1. Y10Ge3As3 (space group P-62m): r2SCAN mean Bader basin volume V_Bader of Y 18.4 Å3, mean Bader basin volume V_Bader of Ge 34.1 Å3, mean Bader basin volume V_Bader of As 32.8 Å3
2. La3YS6 (space group R-3), temp. 600 K: r²SCAN+rVV10 50% quantile of the κ_L-weighted phonon frequency distribution for a 100 nm grain size 42 cm^-1, 90% quantile of the κ_L-weighted phonon frequency distribution for a 100 nm grain size 112 cm^-1
3. MgAu4Zn2In (space group R-3m): r2SCAN Au 5d projected DOS at the Fermi level (states/eV per Au atom) 0.057, Zn 3d projected DOS at the Fermi level (states/eV per Zn atom) 0.006, In 5s projected DOS at the Fermi level (states/eV per In atom) 0.12, In 5p projected DOS at the Fermi level (states/eV per In atom) 0.33
4. PbMnCr2O8 (space group C2/m): r²SCAN+U average electron effective mass 2.00 m_0
5. LaAu2Bi (space group P6_3/mmc): r²SCAN+rVV10 Re(ε) at 633 nm -3.9, imaginary part of the relative permittivity at 633 nm 18
6. Ba6Au5Sn (space group Immm): r2SCAN 450 nm reflectance 31 %, 550 nm reflectance 40 %, 633 nm reflectance 49 %, 650 nm reflectance 53 %
7. SrRuO4 (space group I4_1/a): the spin-polarised Bethe-Salpeter equation (on G0W0's levels from HSE06) BSE energy of the first d-d exciton 1.40 eV
8. MoO3 (space group Pna2_1), S_O center, Wyckoff site 4a, (x, y, z) = (0.2, 0.29, 0.46), atomic chemical potentials minimizing the defect formation energy: r²SCAN with HSE06 band edges (remark: further charges may be stable) formation energy at the VBM for charge state +4 -5.94 eV, formation energy at the VBM for charge state +3 -3.60 eV, formation energy at the VBM for charge state +2 -1.20 eV, formation energy at the VBM for charge state +1 1.14 eV, formation energy at the VBM for charge state 0 3.56 eV, formation energy at the VBM for charge state -1 6.79 eV
9. SrAu2Sb (space group Cmcm): r2SCAN ρλ along the worst axis 29.6 ×10⁻¹⁶ Ω m²
10. Ca3RhN3 (space group P6_3/m): r2SCAN lightness in the CIE L*a*b* color space 59, CIE a* -3, CIELAB b* -4, C*_ab 5
11. SrCuPS4 (space group I-4): r²SCAN+rVV10 elastic shear modulus 12.4 GPa, E 33.3 GPa, Poisson ratio 0.34, ρ 3.07 g/cm^3, bulk modulus 33.1 GPa, universal anisotropy factor A_U 1.3
12. Au5Al2Sn2 (space group P-1): r2SCAN ε_2^inter(3 eV) 10, ε_2^inter(5 eV) 4.3
13. SrAl2As2O7 (space group R32): r2SCAN Frohlich constant for electrons 4.37, stabilisation energy of the electron polaron 243 meV, hole–LO-phonon Fröhlich coupling α_h 10.5, mean longitudinal optical phonon energy 53 meV
14. K5H4Cl (space group R-3m): r2SCAN formation energy from the elements -0.67 eV atom⁻¹
15. SrB2S4 (space group P21/c): r2SCAN elastic shear modulus 27.8 GPa, E 70.6 GPa, Poisson ratio 0.27, ρ 2.97 g/cm^3, bulk modulus 48.5 GPa, universal anisotropy factor A_U 0.88
16. HfFe4Sn (space group F-43m): r2SCAN V_zz(Hf) 0.00 ×10²¹ V/m², V_zz(Fe) -9.20 ×10²¹ V/m², quadrupole asymmetry parameter for iron 0.00, V_zz(Sn) 0.00 ×10²¹ V/m²